Q: What does r2SCAN give for the Cu2Al (0001) surface (space group P6_122)?
A: The work function is 4.81 eV.

Q: What does LDA give for the ZrV3C4 (11-20) surface (space group R-3m) (slab thickness = 6.0 Å)?
A: The work function is 3.85 eV.

Task: estimate the rVV10 result for the TaCu (101) surface (space group P4/nmm) (slab thickness = 10.4 Å).
Answer: work function 4.79 eV

Q: What does r2SCAN+rVV10 give for the α-Ti2Se (010) surface?
A: The work function is 4.05 eV.

Task: estimate the r2SCAN result for the WMo3 (100) surface (space group C2/m) (outermost layer WMo3, subsurface WMo3).
Answer: work function 4.64 eV

Task: estimate the r2SCAN result for the La2Ni2Ge (010) surface (space group Immm) (treated as non-magnetic).
Answer: work function 3.41 eV

Task: estimate the r2SCAN result for the DyCuSi (11-24) surface (space group P6_3/mmc).
Answer: work function 3.52 eV

Q: What does r2SCAN give for the (10-12) surface of Ti2TaN3 (space group P63/mmc)?
A: The work function is 3.59 eV.

Task: estimate the r2SCAN result for the (001) surface of Ga2VO4 (space group Imma) (ending in Ga over 2 O).
Answer: work function 3.49 eV

Task: estimate the r2SCAN+rVV10 result for the (20-1) surface of Cr2TiTe4 (space group C2/m) (ending in Te over Cr).
Answer: work function 4.70 eV

Q: What does r2SCAN give for the (100) surface of orthorhombic Fe3B (space group Pnma) (ending in Fe over B)?
A: The work function is 4.02 eV.

Q: What does r2SCAN give for the Ca3Ga4 (001) surface (space group Immm) (outermost layer Ca, subsurface Ga)?
A: The work function is 2.76 eV.

Task: estimate the optPBE-vdW result for the Sr2Cu2HfSe5 (010) surface (space group C2/m) (slab thickness = 6.0 Å).
Answer: work function 4.36 eV

Task: estimate the rVV10 result for an ultrathin sheet of NbMo3S4Se4 (space group Cm) (1 ML).
Answer: work function 5.68 eV

Q: What does r2SCAN give for the EuMgPb (001) surface (space group Pnma) (outermost layer Eu, subsurface Pb)?
A: The work function is 2.82 eV.

Q: What does r2SCAN give for the SrCo2GeN (001) surface (space group Cmcm) (outermost layer half a layer of SrGe, subsurface Co)?
A: The work function is 2.80 eV.

Task: estimate the r2SCAN result for the YbSb2S4 (001) surface (space group Pnma) (outermost layer Sb, subsurface S and S).
Answer: work function 4.74 eV

Q: What does r2SCAN give for an ultrathin sheet of NbWSSe3 (space group Pmn2_1) (2 layers thick) (remark: doubtful)?
A: The work function is 5.67 eV.

Task: estimate the r2SCAN result for the Nb3WMo8 (001) surface (space group Immm) (slab thickness = 14.2 Å).
Answer: work function 4.09 eV

Task: estimate the r2SCAN result for the ScPtAs (110) surface (space group F-43m).
Answer: work function 3.83 eV

Task: estimate the HSE06 result for the RhSn4 (110) surface (space group I4_1/acd) (slab thickness = 4.4 Å).
Answer: work function 4.43 eV

Task: estimate the HSE06 result for the ZrRh5In4 (110) surface (space group P4/mmm) (slab thickness = 6.9 Å).
Answer: work function 4.59 eV

Task: estimate the r2SCAN result for the (001) surface of YNiGa (space group Pnma) (ending in Y over NiGa).
Answer: work function 3.00 eV

Q: What does r2SCAN give for the La5V3O7Se6 (010) surface (space group Pmmn) (outermost layer LaVOSe2, subsurface O)?
A: The work function is 3.92 eV.